Simulation summary

LiGdCu2As2 (P-3m1) by r2SCAN meta-GGA → conventional cell volume 99.42 Å³, number of formula units Z 1, volume per atom 16.57 Å³
Sr4CaO5 (I4/m) by r2SCAN meta-GGA → unit cell volume (20 atoms) 330.0 Å³, volume per atom 16.50 Å³
RbCeNiS3 (Cmcm) by r²SCAN+rVV10 → unit-cell volume 592.3 Å³, number of atoms in the cell 24
BaSrZrTiO6 (P42/mmc) by r2SCAN meta-GGA → unit cell volume (20 atoms) 267.7 Å³, volume per atom 13.38 Å³
Mo3S5Se (R3) by r²SCAN+rVV10 → unit cell volume (hexagonal axes) 514.5 Å³, number of formula units Z 3
TiNb2CoIr2Al6 (Cmmm) by DFT (PBEsol) → unit cell volume 346.2 Å³, number of atoms in the cell 24, volume per atom 14.42 Å³
B20 CoSi (P213) by PET-MAD-S 1.6 (machine-learned potential) → cell volume 83.91 Å³, number of atoms in the cell 8
Ta2AgCl12 (P-1) by HSE06+D3(BJ) → unit-cell volume (15 atoms) 374.4 Å³
Ta2WC3 (C2/m) by SevenNet-l3i5 (machine-learned potential) → unit cell volume 264.7 Å³, number of formula units Z 4
Pb3SnTe4 (R-3m) by HSE06+D3 → cell volume (hexagonal axes, 24 atoms) 769.9 Å³, volume per atom 32.08 Å³
Hg2Mn2STe3 (Pmmm) by MACE-MPA-0 (machine-learned potential) → volume of the conventional unit cell 206.6 Å³, number of formula units Z 1
MgSn2F6 (P21/c) by r2SCAN meta-GGA → unit cell volume (18 atoms) 335.0 Å³